DFT results

| Compound | Space group | Method | Result |
|---|---|---|---|
| berlinite (AlPO4) | P3121 | DFT-LDA | unit-cell volume (Z = 3) 225.2 Å³ |
| Y2S2Te | Immm, orthorhombic | rev-vdW-DF2 | unit-cell volume (10 atoms) 297.0 Å³ |
| AlBO3 | Pna21, orthorhombic | HSE06 hybrid DFT | unit-cell volume (20 atoms) 198.8 Å³ |
| TiMoCo3Pt3 | P-4m2, tetragonal | EAM (force field) | unit-cell volume (8 atoms) 110.8 Å³ |
| Hg3Zn2SeTe4 | R3m | PET-OMAD-S (machine-learned potential) | unit-cell volume (hexagonal axes, 30 atoms) 922.5 Å³; volume per atom 30.75 Å³ |
| Sr3TeO4I2 | Amm2, orthorhombic | r2SCAN meta-GGA | unit-cell volume (20 atoms) 466.4 Å³ |
| Al2Sn3N4 | P3m1, trigonal | r2SCAN+rVV10 | unit-cell volume 1246 Å³; number of atoms in the cell 72 |
| Zr3TaSi4C8 | P1 | r2SCAN meta-GGA | unit-cell volume 201.5 Å³; number of formula units Z 1 |
| Zn5In2Te8 | I-4m2, tetragonal | r2SCAN+rVV10 | unit-cell volume 918.3 Å³; number of atoms in the cell 30; volume per atom 30.61 Å³ |
| V2ReO6 | P42/mnm, tetragonal | PBE+U | unit-cell volume (Z = 2) 199.1 Å³; volume per atom 11.06 Å³ |
| Rb2NbOCl5 | I4mm, tetragonal | r2SCAN meta-GGA | unit-cell volume (18 atoms) 500.4 Å³ |
| CsSr2SbO | P4/mmm, tetragonal | r2SCAN meta-GGA | unit-cell volume 153.4 Å³; number of atoms in the cell 5 |
| Zr2PdCu | P4/mmm, tetragonal | DFT (PBEsol) | unit-cell volume (4 atoms) 69.70 Å³; volume per atom 17.42 Å³ |
| Cu2S | Fm-3m | r2SCAN meta-GGA | unit-cell volume (Z = 4) 169.0 Å³; volume per atom 14.08 Å³ |
| RbK3Nb3SbO12 | R-3m | PBE0 | unit-cell volume (hexagonal axes, Z = 3) 884.4 Å³; volume per atom 14.74 Å³ |
| KCl | P63/mmc | r2SCAN meta-GGA | unit-cell volume (4 atoms) 154.4 Å³ |